Cu3Au-type Cu3Pd; PET-MAD-S 1.6 (machine-learned potential); volume of the unit cell (Z = 1) 49.45 Å³; volume per atom 12.36 Å³
LiNO3 [R-3c]; PBE0; unit cell volume (hexagonal axes) 291.0 Å³; number of atoms in the cell 30
monoclinic Ag2HgSSnTe3 [Cm, No. 8]; DFT-LDA; cell volume V (16 atoms) 475.8 Å³
tetragonal Cd2Cl7Cs3 [I4/mmm, No. 139]; SevenNet-0 (machine-learned potential); unit cell volume 796.9 Å³; number of atoms in the cell 24; volume per atom 33.20 Å³
monoclinic AgSe4Sr2Y [P2/m, No. 10]; DFT (PBEsol); unit cell volume 209.7 Å³; number of formula units Z 1; volume per atom 26.21 Å³
B11 AuTi [P4/nmm, No. 129]; DFT (PBE); volume of the conventional unit cell 68.60 Å³; number of atoms in the cell 4
orthorhombic Ga20La11LuO48 [F222, No. 22]; HSE06 hybrid DFT; volume of the unit cell (320 atoms) 4016 Å³; volume per atom 12.55 Å³
hexagonal As12CoFe18Ho5 [P-62m, No. 189]; r2SCAN meta-GGA; unit cell volume (36 atoms) 549.7 Å³